C4H20Cl6Ir2O6 in P-1 was studied in r²SCAN+D3(BJ) (remark: doubtful), where its hole mass (harmonic mean over directions) equals 7.844 m_e.
Within r2SCAN meta-GGA, NaCl-type YSb is found to have a bulk modulus of 64 GPa. In experiments on it, the bulk modulus is 66 GPa (NaCl type).
Within r2SCAN meta-GGA, Ca2Ir2ZnGe3 in Cm is found to have an interband ε2 (3 eV) of 9.9 and an interband ε2 (5 eV) of 7.1.
Within PET-MAD-S 1.6 (machine-learned potential), Hg2CdSTe2 in I-4m2 is found to have a volume of 32.1 Å³/atom.
Within r2SCAN meta-GGA, Cs2KTl3I6 in Cm is found to have a density of 4.765 g/cm³, a mean distance to the nearest neighbour of 3.539 Å, a lattice constant a of 8.793 Å, a lattice constant b of 15.16 Å, a lattice constant c of 9.268 Å and a β of the conventional cell of 108.7 °.
Within r2SCAN meta-GGA, Ag5Zn2Ga12 in C2/m is found to have a plasma frequency of 4.70 eV, a rms Fermi velocity of 7.39 ×10⁵ m/s, a resistivity times mean free path of 17.5 ×10⁻¹⁶ Ω m², a lowest plasma frequency of 3.91 eV, a highest plasma frequency of 5.41 eV and a resistivity times mean free path along best axis of 13.8 ×10⁻¹⁶ Ω m².
A neutral W antisite on the Cr site in W5CrN6 in P3m1 (48-atom cell) was studied in HSE06 hybrid DFT, where its net spin moment of the cell equals 8.866 μB and its largest spin moment on one atom equals 1.973 μB.
Within HSE06 hybrid DFT, TaNb5AsBi5 in Imm2 (remark: doubtful: it includes the strain energy of another functional's geometry) is found to have an energy of formation of 0.10 eV/atom.